{"formula": "Be3CuMnTi", "sg": "R3m", "xc": "DFT-r2SCAN", "cell volume V (hexagonal axes) [Å³]": 196.2, "number of atoms in the cell": 18}
{"formula": "GaNbO4", "sg": "C2/m", "xc": "DFT-HSE06", "cell volume V (Z = 4) [Å³]": 297.1}
{"formula": "LiCuIn4AsPS4", "sg": "Pmn21", "xc": "PET-OMat-S (machine-learned potential)", "cell volume V [Å³]": 580.6, "number of atoms in the cell": 24, "volume per atom [Å³]": 24.19}
{"formula": "Cl6ReTl2", "sg": "Fm-3m", "xc": "PET-OMat-S (machine-learned potential)", "remark": "not the ground state", "cell volume V [Å³]": 1033, "number of formula units Z": 4}
{"formula": "MgCu2-type Al2Sr", "sg": "Fd-3m", "xc": "DFT-PBE", "cell volume V (24 atoms) [Å³]": 572.0, "volume per atom [Å³]": 23.83}
{"formula": "AlSbSc2", "sg": "Cmcm", "xc": "DFT-PBEsol", "cell volume V (Z = 4) [Å³]": 364.1, "volume per atom [Å³]": 22.76}
{"formula": "CaCo2Zn", "sg": "R3m", "xc": "DFT-r2SCAN", "cell volume V (hexagonal axes) [Å³]": 215.6, "number of atoms in the cell": 12}
{"formula": "HfLiZr2", "sg": "Pmm2", "xc": "DFT-PBEsol", "cell volume V [Å³]": 83.54, "number of formula units Z": 1}
{"formula": "Ge2NZr6", "sg": "P-31m", "xc": "DFT-HSE06", "cell volume V [Å³]": 182.9, "number of formula units Z": 1, "volume per atom [Å³]": 20.32}
{"formula": "KNa3Cr2F12", "sg": "P-4m2", "xc": "PBE+U", "cell volume V [Å³]": 256.7, "number of formula units Z": 1}
{"formula": "GeIr2Ni2Si3", "sg": "Pm", "xc": "PET-OMat-S (machine-learned potential)", "cell volume V (8 atoms) [Å³]": 111.5}
{"formula": "Ni3Si", "sg": "Pm-3m", "xc": "DFT-PBEsol", "cell volume V (4 atoms) [Å³]": 41.64}
{"formula": "PbFe2I6", "sg": "C2/m", "xc": "optB88-vdW", "cell volume V (Z = 2) [Å³]": 644.2}
{"formula": "2H-S2V", "sg": "P63/mmc", "xc": "PBE+D3(BJ)", "cell volume V (Z = 2) [Å³]": 98.94}
{"formula": "Bi2O2Se", "sg": "I4/mmm", "xc": "r2SCAN+rVV10", "cell volume V (10 atoms) [Å³]": 183.5}
{"formula": "AlBInSb3", "sg": "Imm2", "xc": "DFT-PBEsol", "cell volume V (12 atoms) [Å³]": 320.3, "volume per atom [Å³]": 26.69}